Calculated properties

Formula & Symmetry & Case & Theory & Remark & Result \\
\hline
Ca$_4$TiO$_5$ & R$\bar{3}$m & - & r2SCAN+U & - & magnetic moment 0.00 μB/atom \\
Tl$_2$CdBr$_8$ & C2/m & - & r2SCAN+rVV10 & - & electron density of states mass 0.42 m_e; effective density of conduction states at 300 K 6.7e+18 per cm³; distance to the next conduction band 0.40 eV; hole mass 1.8 m_e; hole density of states mass 4.3 m_e; effective density of valence states at 300 K 2.3e+20 per cm³ \\
Sc$_3$Cr$_2$Mn$_7$ & C2 & - & DFT (r2SCAN) & - & resistivity times mean free path along worst axis 65.7 ×10⁻¹⁶ Ω m² \\
Ni$_5$Fe$_6$TiO$_{16}$ & P2/m & - & r2SCAN+U & - & volume 10.4 Å³/atom \\
NaBiS2 & R3m & - & PET-OMAD-S (machine-learned potential) & - & formation energy -0.75 eV/atom \\
MnAsS$_4$ & C2/m & collinear up-up-down state & DFT-LDA & - & magnetic moment 0.12 μB/atom \\
LaAuO & R$\bar{3}$m & - & DFT (r2SCAN) & - & electron mass (in the ab plane) 0.46 m_e; electron mass (along c) 2.1 m_e \\
epsilon-Bi2O3 & Pccn & - & r2SCAN with HSE06 band edges & - & p type limit above valence band 1.21 eV; n type limit below conduction band 0.55 eV \\
TaNbCo$_3$Al$_3$ & P4mm & -1% biaxial strain parallel to (001) & SCAN & doubtful: the average over energy may be far from the value at the Fermi level itself, and can even change the other way & density of states within about 0.2 eV of the Fermi level 0.915 states/eV per atom \\
Zr2CoPt & Pmc21 & - & DFT (r2SCAN) & - & sizes of spin moments (with spin-orbit coupling, Co) 0.92 μB \\
La$_2$Au$_4$SnSb & P$\bar{3}$m1 & - & DFT (r2SCAN) & - & electrons per atom (filled shells, La 5d) 2.2; band centre from the Fermi level (filled shells, La 5d) -2.75 eV; electrons per atom (filled shells, La 4f) 0.2; band centre from the Fermi level (filled shells, La 4f) -2.36 eV; electrons per atom (filled shells, Au 5d) 9.6; band centre from the Fermi level (filled shells, Au 5d) -4.62 eV \\
rock salt scandium mononitride & Fm$\bar{3}$m & Re-for-Sc substitution, 6.25% Re doping & HISS & - & net spin moment of the cell 2 μB; largest spin moment on one atom 1.502 μB \\